Q: What does r²SCAN give for monoclinic As2 Ba1 O7 Zn1 [No. 14]?
A: The number of electrons in occupied 4p states per As atom is 1.2, the mean energy of the filled arsenic 4p states measured from the valence band edge is -4.53 eV, the number of electrons in occupied 2p states per O atom is 5.1 and the mean energy of the filled oxygen 2p states measured from the valence band edge is -2.25 eV.

Q: What does r²SCAN+rVV10 give for trigonal Mo1 S4 Se2 Te2 W3 [No. 156]?
A: The number of electrons in occupied 5p states per Te atom is 4.1, the normalized first moment of the occupied Te 5p projected density of states about EF is -3.65 eV, the number of electrons in occupied 4p states per Se atom is 4.2, the normalized first moment of the occupied Se 4p projected density of states about EF is -4.17 eV, the number of electrons in occupied 3p states per S atom is 4.3 and the normalized first moment of the occupied S 3p projected density of states about EF is -4.64 eV.

Q: What does r²SCAN+rVV10 give for orthorhombic Cd1 Cs1 La1 S3 [No. 63]?
A: The number of electrons in occupied 5p states per Cs atom is 6.0, the mean energy of the filled cesium 5p states measured from the valence band edge is -7.29 eV, the number of electrons in occupied 5d states per La atom is 1.8, the number of electrons in occupied 4f states per La atom is 0.2, the mean energy of the filled lanthanum 4f states measured from the valence band edge is -0.64 eV and the number of electrons in occupied 4d states per Cd atom is 10.

Task: estimate the r²SCAN result for hexagonal Ag2 Ga1 Sc1 [No. 194].
Answer: number of electrons in occupied 4p states per Ga atom 2.8 and normalized first moment of the occupied Ga 4p projected density of states about EF -2.77 eV

Task: estimate the r²SCAN result for LaGdZn6Si3 [P-6].
Answer: number of electrons in occupied 4f states per Gd atom 7.1, normalized first moment of the occupied Gd 4f projected density of states about EF -5.79 eV, number of electrons in occupied 3d states per Zn atom 9.9, normalized first moment of the occupied Zn 3d projected density of states about EF -8.09 eV, number of electrons in occupied 3p states per Si atom 3.7 and normalized first moment of the occupied Si 3p projected density of states about EF -3.42 eV

Task: estimate the r²SCAN result for monoclinic Rh1 Si2 Sr1 [No. 11].
Answer: number of electrons in occupied 4d states per Rh atom 8.5, normalized first moment of the occupied Rh 4d projected density of states about EF -3.34 eV, number of electrons in occupied 3p states per Si atom 3.0 and normalized first moment of the occupied Si 3p projected density of states about EF -3.35 eV

Q: What does r²SCAN+rVV10 give for Ba3Al2Sb4 [C2/m]?
A: The number of electrons in occupied 5p states per Ba atom is 6.0, the normalized first moment of the occupied Ba 5p projected density of states about EF is -13.98 eV, the number of electrons in occupied 3p states per Al atom is 2.0, the number of electrons in occupied 5s states per Sb atom is 1.7, the normalized first moment of the occupied Sb 5s projected density of states about EF is -9.04 eV and the number of electrons in occupied 5p states per Sb atom is 4.3.

Task: estimate the r²SCAN+U result for monoclinic Mn3 O6 Zn1 [No. 14].
Answer: number of electrons in occupied 3d states per Zn atom 9.9, mean energy of the filled zinc 3d states measured from the valence band edge -5.42 eV, number of electrons in occupied 3d states per Mn atom 4.9, mean energy of the filled manganese 3d states measured from the valence band edge -3.78 eV, number of electrons in occupied 2p states per O atom 5.1 and mean energy of the filled oxygen 2p states measured from the valence band edge -3.44 eV

Q: What does r²SCAN give for hexagonal Al3 Ge2 Mg3 Pt1 [No. 189]?
A: The number of electrons in occupied 5d states per Pt atom is 9.1, the normalized first moment of the occupied Pt 5d projected density of states about EF is -4.33 eV, the number of electrons in occupied 3p states per Al atom is 2.4, the normalized first moment of the occupied Al 3p projected density of states about EF is -4.09 eV, the number of electrons in occupied 4s states per Ge atom is 1.5 and the normalized first moment of the occupied Ge 4s projected density of states about EF is -8.70 eV.

Q: What does r²SCAN+rVV10 give for monoclinic Cs1 Mg1 Sc1 Se3 [No. 11]?
A: The number of electrons in occupied 5p states per Cs atom is 6.0, the mean energy of the filled cesium 5p states measured from the valence band edge is -8.09 eV, the number of electrons in occupied 3d states per Sc atom is 1.6, the number of electrons in occupied 4p states per Se atom is 5.1 and the mean energy of the filled selenium 4p states measured from the valence band edge is -1.80 eV.

Q: What does r²SCAN give for orthorhombic C4 Cs2 N4 Pt1 [No. 74]?
A: The number of electrons in occupied 2p states per N atom is 3.7 and the mean energy of the filled nitrogen 2p states measured from the valence band edge is -2.54 eV.

Task: estimate the r²SCAN result for orthorhombic Ca1 Cu2 In5 [No. 71].
Answer: number of electrons in occupied 3d states per Cu atom 9.7, normalized first moment of the occupied Cu 3d projected density of states about EF -3.52 eV, number of electrons in occupied 5s states per In atom 1.2, normalized first moment of the occupied In 5s projected density of states about EF -5.73 eV, number of electrons in occupied 5p states per In atom 2.3 and normalized first moment of the occupied In 5p projected density of states about EF -3.47 eV